Computed values

MnTiTe8 (P422)
functional: mTASK
remark: another spin order may be lower
net moment per formula unit: 3.95 μB

NaCl-type GdN
functional: optB86b-vdW
net moment per formula unit: 7.0 μB

Bi2InNi3Zr2Y (Imm2)
functional: r2SCAN+rVV10
net moment per formula unit: 0.00 μB

Co4Mn3Ge6 (Cmm2)
functional: DFT (r2SCAN)
net moment per formula unit: 10.4 μB

CsNO2 (P42/ncm)
functional: DFT (r2SCAN)
net moment per formula unit: 0.00 μB

Hg4AuSr (P-6)
functional: DFT (r2SCAN)
net moment per formula unit: 0.00 μB

W7N8 (Ama2)
functional: DFT (r2SCAN)
net moment per formula unit: 0.00 μB

Ti2ZnO (P63/mmc)
functional: r2SCAN+rVV10
net moment per formula unit: 0.00 μB

ScRuCo2C (P4/mmm)
functional: TASK
remark: other calculations of this phase find no net moment
net moment per formula unit: 1.40 μB

RePtSe4 (P3m1)
functional: TPSS
remark: another spin order may be lower
net moment per formula unit: 0.90 μB

CrSr2O4 (Fmmm)
functional: DFT (PBEsol)
remark: not the ground state; doubtful: it relaxed to a cell whose proportions differ from the given one's by over 8%
net moment per formula unit: 0.00 μB

Ni3Co3Mo4 (P3m1)
functional: N12
remark: another spin order may be lower
net moment per formula unit: 4.83 μB

AuPdSc2 (Fm-3m)
functional: DFT (r2SCAN)
net moment per formula unit: 0.00 μB

Hg4TeSe3 (R3m)
functional: r2SCAN+rVV10
net moment per formula unit: 0.00 μB

Hf3Pt4S14 (P-3)
functional: r2SCAN+rVV10
net moment per formula unit: 0.00 μB

TaC (R-3m)
functional: DFT (r2SCAN)
net moment per formula unit: 0.00 μB